compound & space group & case & theory & computed band gap [eV] \\
\hline
Zn$_{2}$Cd$_{2}$Se$_{3}$Te & C2 & under biaxial strain of +1% in the (001) plane, other dimensions fixed & HSE06 hybrid DFT & 1.62 \\
(010) CdCa$_{2}$Sb$_{2}$ surface & Pnma & 9.2 Å thick film & r2SCAN+rVV10 & 0.97 \\